First-principles data

1. Ag3SnF7 [Cm]: r2SCAN meta-GGA occupation n_2p per F atom 5.6, centre of gravity of the occupied F 2p states with respect to the top of the valence band -3.91 eV
2. C9H9NO2 [P-1]: r2SCAN+rVV10 occupation n_2p per N atom 4.2, centre of gravity of the occupied N 2p states with respect to the top of the valence band -4.92 eV
3. Ca4Bi6O13 [Amm2]: r2SCAN meta-GGA electron effective mass m$_n$* (density of states) 1.7 m_0, effective density of states in the conduction band at room temperature 5.7e+19 per cm³, energy difference between the first and second conduction bands 0.47 eV, effective hole mass 1.4 m_0, m*$_{DOS}$,h 1.5 m_0, effective density of states in the valence band at room temperature 4.6e+19 per cm³
4. NiCoPd$_2$Te$_6$ [R3, No. 146]: r2SCAN meta-GGA density of states at the Fermi level with spin-orbit coupling 0.53 per eV per atom
5. (10$\bar{1}$)-oriented Hf$_3$NiGe$_3$ surface [C2/m, No. 12], nonmagnetic calculation: r2SCAN meta-GGA surface energy σ 1.86 J m⁻²
6. C$_8$H$_{12}$CdN$_{10}$O$_2$ [Cc, No. 9]: r2SCAN+rVV10 occupation n_4d per Cd atom 10, centre of gravity of the occupied Cd 4d states with respect to the top of the valence band -6.07 eV, occupation n_2p per C atom 2.6, centre of gravity of the occupied C 2p states with respect to the top of the valence band -4.53 eV, occupation n_2p per O atom 4.7, centre of gravity of the occupied O 2p states with respect to the top of the valence band -2.97 eV
7. hexagonal MnNiGe [P63/mmc]: r2SCAN meta-GGA largest atom-resolved magnetic moment 3.77 Bohr magnetons, spontaneous magnetization 0.00 T, absolute value of the spin polarization at E$_F$ 0.00 %, min(E$_{non}$-FM) − E$_{FM}$ -16.7 meV per magnetic atom
8. Zr$_2$Ga$_3$Al$_3$ [Pmmm, No. 47]: r2SCAN meta-GGA wavelength of the dip in R(λ) 530 nm, R$_{min}$ at the reflectivity dip 47 %
9. Pd$_3$Zn [Pm$\bar{3}$m, No. 221], biaxial ε$_∥$ = -0.75%, (001) plane: HSE06 hybrid DFT lowest optical phonon frequency at Γ (imaginary shown as negative) 127.2 cm^-1
10. BaNiTiS$_3$ [Cmcm, No. 63]: r2SCAN meta-GGA Ba 5d partial density of states at the Fermi level per eV per Ba atom 0.042, Ni 3d partial density of states at the Fermi level per eV per Ni atom 0.51, Ti 3d partial density of states at the Fermi level per eV per Ti atom 0.50, S 3p partial density of states at the Fermi level per eV per S atom 0.098
11. (010)-oriented VPd$_6$Cu$_5$ surface [Cmmm, No. 65], 11.7 Å thick film: HSE06 hybrid DFT DOS within ~0.2 eV of E$_F$ 0.334 states/eV per atom
12. NdRh2Si2 [I4/mmm], (1 0 3) slab, terminated by Rh over Si: r2SCAN meta-GGA workfunction 3.94 eV
13. Gd$_3$FeO$_6$ [Cmc2$_1$, No. 36], T = 600 K: r2SCAN+U frequency at 50% cumulative lattice thermal conductivity for 100 nm grains 55 cm^-1, frequency at 90% cumulative lattice thermal conductivity for 100 nm grains 190 cm^-1
14. K$_4$Tl$_3$MnO$_8$ [C2/m, No. 12]: r2SCAN meta-GGA occupation n_3p per K atom 5.9, centre of gravity of the occupied K 3p states with respect to the top of the valence band -13.47 eV, occupation n_6s per Tl atom 0.8, centre of gravity of the occupied Tl 6s states with respect to the top of the valence band -6.05 eV, occupation n_6p per Tl atom 0.7, centre of gravity of the occupied Tl 6p states with respect to the top of the valence band -3.58 eV
15. X1-lanthanum oxyorthosilicate: r2SCAN meta-GGA rms displacement u$_{rms}$ of O along [100] at T = 298 K 0.089 Å, b-axis RMS displacement of O at 298 K 0.092 Å, u$_{rms}$,∥c(O, 298 K) 0.097 Å
16. LaScO$_3$(001)/Cr(110) interface: r2SCAN+rVV10 (remark: this method failed a lab check: a work of adhesion's change between two substrates) interfacial work of separation 2.06 J m⁻², work of adhesion (capped at twice the metal surface energy) 2.06 J m⁻², wetting angle θ 110 deg
17. ZrTaSe$_4$ [P2/m, No. 10]: r2SCAN+rVV10 absorptive part of the interband relative permittivity at 0.5 eV 3.4, absorptive part of the interband relative permittivity at 0.75 eV 2.7, absorptive part of the interband relative permittivity at 1 eV 4.3, absorptive part of the interband relative permittivity at 1.25 eV 8.4, absorptive part of the interband relative permittivity at 1.5 eV 11, absorptive part of the interband relative permittivity at 2 eV 10
18. antiperovskite Sm$_3$TlC: r2SCAN meta-GGA Sm 5d partial density of states at the Fermi level per eV per Sm atom 0.17, Tl 6s partial density of states at the Fermi level per eV per Tl atom 0.002, Tl 6p partial density of states at the Fermi level per eV per Tl atom 0.12, C 2p partial density of states at the Fermi level per eV per C atom 0.25
19. CaZn$_2$Sn$_2$ [C2/m, No. 12]: r2SCAN meta-GGA single-crystal elastic constant C46 -3.6 GPa
20. SrGeOS$_2$ [P2$_1$2$_1$2$_1$, No. 19], T = 300 K: r2SCAN meta-GGA κ$_L$ along a 2.0 W/(m K), lattice thermal conductivity along the b axis 1.2 W/(m K), κ$_L$,c 1.1 W/(m K)
21. Ti3N2Cl2 [R-3m]: r2SCAN meta-GGA density ρ 4.13 g/cm³, energy above the convex hull of competing phases 78 meV/atom, cohesive energy E$_c$ 5.57 eV per atom, total density of states (TDOS) at E$_F$ 0.36 per eV per atom
22. V4Mo3Pt [P4/mmm]: r2SCAN meta-GGA real part of the dielectric function at 633 nm -7.1, imaginary dielectric function ε$_2$(633 nm) 31
23. Sr$_2$ScGaS$_5$ [Cmc2$_1$, No. 36]: r2SCAN meta-GGA maximum squared thickness-shear coupling factor 0.5 %, largest effective transverse piezoelectric coefficient of a clamped film 0.22 C m⁻², maximum harvesting FOM (e$_{31}$,f)²/(ε_0ε_r) 0.43 GPa
24. La$_4$GaGe$_2$ [I$\bar{4}$2d, No. 122]: r2SCAN meta-GGA ω$_p$ 1.67 eV, root-mean-square Fermi velocity 1.75 ×10⁵ m/s, resistivity–mean free path product (ρλ) 34.5 ×10⁻¹⁶ Ω m², smallest intraband plasma frequency 1.62 eV, plasma frequency along the direction where it is highest 1.70 eV, ρλ along the most favorable axis 32.9 ×10⁻¹⁶ Ω m²
25. La$_2$Pd$_5$Ge [I4mm, No. 107]: r2SCAN meta-GGA absorptive part of the interband relative permittivity at 3 eV 13, absorptive part of the interband relative permittivity at 5 eV 8.9
26. Li2ReS3 [R-3c]: r2SCAN meta-GGA atomic volume 14.7 Å³ per atom
27. LaZn$_{11}$ [I4$_1$/amd, No. 141]: r2SCAN meta-GGA L* (CIELAB colour) 87, CIE a* -1, b* (CIELAB color) 2, metric chroma C*$_{ab}$ 2
28. CrTeS [F$\bar{4}$3m, No. 216]: r2SCAN meta-GGA absolute local spin moment on Cr including SOC 2.46 Bohr magnetons
29. LaMg2In3 [P63/mmc]: r2SCAN meta-GGA DOS at the Fermi level 0.49 per eV per atom
30. BaTe2F10 [C2/c], (40-1) surface, ending in F (out of 3 F) over TeF (out of TeF2), F (out of TeF2), 2 F (out of 3 F) and Ba, from the bulk band edges: r2SCAN+rVV10 surface ionization potential (IP) 7.59 eV
31. TaZnSi2 [P4/mmm], on the lattice of TaZnAl2: HSE06 hybrid DFT (remark: doubtful) ⟨v$_F$⟩ 6.216 10⁵ m/s
32. Nb$_2$VFe$_3$ [P6$_3$/mmc, No. 194]: r2SCAN meta-GGA ω$_p$ 2.12 eV, root-mean-square Fermi velocity 2.10 ×10⁵ m/s, resistivity–mean free path product (ρλ) 25.8 ×10⁻¹⁶ Ω m², smallest intraband plasma frequency 1.66 eV, plasma frequency along the direction where it is highest 2.31 eV, ρλ along the most favorable axis 22.8 ×10⁻¹⁶ Ω m²